First-principles data

Sr-Pd compound Sr₃Pd (Cmcm); r2SCAN+rVV10; imaginary part of the interband dielectric function at 3 eV: 4.4; imaginary part of the interband dielectric function at 5 eV: 2.2
Cs2Pb(SeO3)2 (R-3m); HSE06; calculated minimum vertical gap between the valence and conduction bands: 4.68 eV; calculated band gap in the presence of spin-orbit coupling: 3.95 eV; calculated direct gap Eg,dir with spin-orbit coupling included: 4.36 eV
Mg2RuGa3 (Cmcm); r2SCAN; worst-axis resistivity scaling figure of merit ρ0 × λ: 19.9 ×10⁻¹⁶ Ω m²
Pt5Cu4Ga (P4/mmm); r2SCAN; 5d orbital population per Pt atom (occupied states): 9.1; EF-referenced center of mass of the occupied Pt 5d partial DOS: -3.23 eV; 3d orbital population per Cu atom (occupied states): 9.7; EF-referenced center of mass of the occupied Cu 3d partial DOS: -2.32 eV; 4s orbital population per Ga atom (occupied states): 1.0; EF-referenced center of mass of the occupied Ga 4s partial DOS: -8.30 eV
Cu-Zn-Ga compound CuZn₆Ga₂ (Immm); r2SCAN; density of states at the Fermi level: 0.30 per eV per atom
Ca-Au-Sn compound CaAu₂Sn (Fm3̄m); r2SCAN; avg. Bader vol. (Ca): 12.6 Å³; avg. Bader vol. (Au): 25.8 Å³; avg. Bader vol. (Sn): 22.2 Å³
InGeTe₃ (P3̄1m), Sb at the Te position (Sb_{Te}); HSE06; charge-state transition level (+1/+3) referenced to the VBM: 0.22 eV; charge-state transition level (+1/+3) under the CBM: 0.83 eV; charge-state transition level (-1/+1) referenced to the VBM: 0.52 eV; charge-state transition level (-1/+1) under the CBM: 0.53 eV
ZnPtF6 (R-3), S on F's site; r2SCAN with HSE06 band edges; ZPL (h⁺ capture at q = -1): 3.48 eV; structural relaxation energy after a defect of charge -1 captures a hole: 0.59 eV; mean energy of the phonons coupled to hole capture by a centre of charge -1: 36 meV; lower limit of the Huang-Rhys parameter for hole capture at q = -1: 16.5; classical barrier for nonradiative hole capture in charge state -1: 3.51 eV; free-to-bound emission peak (radiative hole capture, initial q = -1): 2.89 eV
thallium manganese bromide TlMn₂Br₆ (P3̄1m); r2SCAN+U+rVV10; energy above hull (E_hull): 55 meV/atom; ρ: 4.92 g cm⁻³; SOC-corrected formation energy: -1.007 eV per atom
barium fluoride BaF₃ (Pmmn), (010)-oriented surface, outermost layer F, subsurface BaF; r2SCAN; empty surface state depth below EC: 0.40 eV; average surface stress (fxx + fyy)/2 (positive in tension): 0.4 N/m
Ca2Ir2In3 (C2/m); r2SCAN; volume per atom: 22.3 Å^3/atom
GaSn2 (R-3m); r2SCAN; density of states at the Fermi level: 0.43 per eV per atom
RbPaN2 (R-3m); r2SCAN; shortest Pa–N distance: 2.32 Å; shortest Rb–N distance: 3.13 Å
Tl2Pm2US6 (C2/m); r2SCAN+rVV10; electron band mass: 5.80 mₑ
BaPbCu₂Se₂F₂ (P4mm); SevenNet-l3i5 (machine-learned potential) (remark: without LO-TO splitting); ω_max(Γ): 251 1/cm
Zn₄B₆O₁₂Se (I4̄3m), at 300 K; r2SCAN; κ_lat without phonon-isotope scattering: 20 W/m·K; ρc_v: 2.44 MJ/(m³ K); anharmonic linewidth/frequency (heat-capacity-weighted, %): 0.91; cubic anharmonic force as a percentage of the harmonic force at classical thermal displacements: 12